First-principles data

Crystal & Symmetry & Theory & Cell volume V (Z = 1) [Å³] \\
\hline
trigonal BaTiSe$_{3}$ (barium titanium selenide) & P3m1, trigonal & optB88-vdW & 137.7 \\